Simulation summary

Crystal & Symmetry & Case & Method & Remark & Result \\
\hline
TlCuTiSe3 & P21/m & - & DFT (r2SCAN) & - & field gradient Vzz (Ti) -2.46 ×10²¹ V/m²; field gradient's asymmetry (Ti) 0.17; quadrupole coupling size (Ti) 14.7 MHz; highest NQR line (Ti) 3.14 MHz \\
C$_{15}$H$_{15}$NO$_{5}$ & P$\bar{1}$, triclinic & - & hybrid DFT (HSE06) & - & calculated band gap 3.4 eV \\
niobium selenide Nb$_{3}$Se$_{4}$ & P6$_{3}$/m, hexagonal & - & DFT (r2SCAN) & - & bulk modulus 77 GPa \\
arsenic trisulfide & Pmn2$_{1}$, orthorhombic & - & PET-MAD-S 1.6+D3(BJ) (machine-learned potential) & - & lowest optical phonon at the zone centre (negative if imaginary) 43.39 cm⁻¹ \\
NbBO$_{4}$(100) (I4$_{1}$/amd)/Rb$_{2}$Se(111) (Fm$\bar{3}$m) heterostructure & - & - & r2SCAN+rVV10 with HSE06 band edges & - & valence offset (film less substrate) -3.44 eV; conduction offset (film less substrate) -1.77 eV \\
gadolinium magnesium chromium oxide Gd$_{2}$MgCrO$_{6}$ & P$\bar{1}$, triclinic & - & r2SCAN+U & - & electrons per atom (filled shells, O 2p) 5.0; band centre from the valence band top (filled shells, O 2p) -2.71 eV \\
ordered NaI$_{0.2}$Cl$_{0.8}$ & I4/m, tetragonal & - & r2SCAN+rVV10 & - & field gradient Vzz (I) 0.36 ×10²¹ V/m²; field gradient's asymmetry (I) 0.00; quadrupole coupling size (I) 5.96 MHz; highest NQR line (I) 1.79 MHz; field gradient Vzz (Cl) -0.65 ×10²¹ V/m²; field gradient's asymmetry (Cl) 0.98 \\
Cu$_{2}$CdSnSe$_{3}$S & Cm, monoclinic & - & DFT (PBEsol) & - & bulk modulus 65 GPa \\
calcium titanium fluoride CaTiF$_{5}$ & C2/c, monoclinic & - & r2SCAN+U shifted to the HSE06 gap & - & onset of direct absorption at 1 per μm 5.67 eV; calculated onset above band gap 2.34 eV; onset of direct absorption at 10 per μm 8.11 eV; direct absorption at 589 nm 0.00 per μm; efficiency of an ideal solar cell 0.5 μm thick by direct absorption 0.1 % \\
tribarium silicate & I4/mcm, tetragonal & H in an interstitial position (H$_{i}$) & DD-RSH-CAM & - & transition level above valence band (+1/-1) 4.70 eV; transition level below conduction band (+1/-1) 1.82 eV \\
cesium silver vanadium telluride Cs$_{2}$Ag$_{2}$VTe$_{4}$ & C222, orthorhombic & - & r2SCAN+rVV10 & - & plasma frequency 0.83 eV; rms Fermi velocity 2.00 ×10⁵ m/s; resistivity times mean free path 146 ×10⁻¹⁶ Ω m²; lowest plasma frequency 0.38 eV; highest plasma frequency 1.03 eV; resistivity times mean free path along best axis 98.4 ×10⁻¹⁶ Ω m² \\
Ba-Sr-Zn compound Ba$_{2}$Sr$_{2}$Zn & I4/mmm, tetragonal & Ca-on-Ba substitution (CaBa), 25% Ca-doped & rev-vdW-DF2 & - & density of states within about 0.4 eV of the Fermi level 1.166 states/eV per atom \\
YHf5 & P-62m & - & DFT (r2SCAN) & - & elastic constant (C11) 165 GPa; elastic constant (C12) 54.5 GPa; elastic constant (C13) 55.3 GPa; elastic constant (C33) 175 GPa; elastic constant (C44) 53.1 GPa \\
BaCu4S3 & Cmcm & (100) surface, ending in BaCu4S3 over BaCu4S3, from the bulk band edges & DFT (r2SCAN) & - & surface ionization energy 3.9 eV \\
InZrSbO$_{6}$ & P2$_{1}$, monoclinic & - & r2SCAN+rVV10 & - & formation energy -2.4 eV/atom \\
Li$_{4}$Fe$_{3}$Sn$_{2}$V$_{3}$O$_{16}$ & P1, triclinic & - & r2SCAN+U & - & formation energy -2.1 eV/atom \\
silver selenide Ag$_{5}$Se & Cmmm, orthorhombic & - & DFT (r2SCAN) & - & states at the Fermi level 0.20 per eV per atom \\
LaAgOSe & P4/nmm, tetragonal & neutral vacancy on the La sublattice (VLa), 32-atom host supercell & hybrid DFT (HSE06) & - & calculated widest gap near the Fermi level 2.067 eV; calculated gap between filled and empty levels 0.000 eV \\
lead dioxide & Pnma, orthorhombic & - & r2SCAN+SOC & The undoped crystal's own electrons and holes change the coefficient by 10 μV/K or more up to 10²¹ per cm³ at 300 K, up to 10²¹ at 600 K and up to 10²¹ at 900 K, and the second set's often at heavier doping and lower temperature too. Those values, of which some even have their sign reversed, hang on the overlap, and on giving electrons and holes the same relaxation time. r2SCAN can close a real gap & undoped Seebeck coefficient (a, 600 K) -42 μV/K; undoped Seebeck coefficient (a, 900 K) -50 μV/K; undoped Seebeck coefficient (b, 300 K) -33 μV/K; undoped Seebeck coefficient (b, 600 K) -53 μV/K; undoped Seebeck coefficient (b, 900 K) -62 μV/K \\
Zr3PtNiAgAl3 & P-62c & - & PBEsol+DMFT & - & largest lasting moment of a d shell in the paramagnet 0.022 μB; largest instantaneous moment of a d shell 1.009 μB; mass enhancement of the quasiparticles 1.015 \\
cesium americium sulfide CsAmS$_{4}$ & P4/nbm, tetragonal & - & r2SCAN+rVV10 & - & nearest neighbours (S–S) 2.09 Å; nearest neighbours (Am–S) 2.90 Å; nearest neighbours (Cs–S) 3.57 Å \\
Ba2YCu2InO7 & P4/mmm & - & r2SCAN+U & - & electrons per atom (filled shells, Ba 5p) 5.9; band centre from the valence band top (filled shells, Ba 5p) -10.75 eV; electrons per atom (filled shells, Y 4d) 1.2; band centre from the valence band top (filled shells, Y 4d) -3.40 eV; electrons per atom (filled shells, Cu 3d) 9.2; band centre from the valence band top (filled shells, Cu 3d) -3.91 eV \\
scandium indium sulfide Sc$_{3}$InS$_{6}$ & R3, rhombohedral & vacancy on the Sc sublattice (VSc), Wyckoff position 3a (0, 0, 0) & r2SCAN with HSE06 band edges & further charges may be stable & transition level above valence band (+3/+1) 0.59 eV; transition level below conduction band (+3/+1) 1.81 eV; transition level above valence band (+1/-3) 1.04 eV; transition level below conduction band (+1/-3) 1.36 eV \\
ordered Ta$_{1.5}$Nb$_{2.5}$Au & Amm2, orthorhombic & at a pressure of 4 GPa & vdW-DF-cx & - & density of states within about 0.2 eV of the Fermi level 0.904 states/eV per atom \\